Simulation summary

Within PBE+U, GdCoAl4 (Pmma) (remark: other calculations of this phase find no net moment) is found to have a magnetic moment per formula unit of 7.1 μB.